Simulation summary

| Crystal | Space group | System | Method | Isomeric shift of Sb referred to InSb [mm/s] | Electric quadrupole interaction parameter eQV_zz for antimony [mm/s] | Sb-site Vzz [×10²¹ V/m²] | Sb-site field-gradient asymmetry parameter |
|---|---|---|---|---|---|---|---|
| Li2RbSbS4 | I-42m | 121Sb Mössbauer resonance | r²SCAN+rVV10 | 2.72 | 0.65 | -1.48 | 0.00 |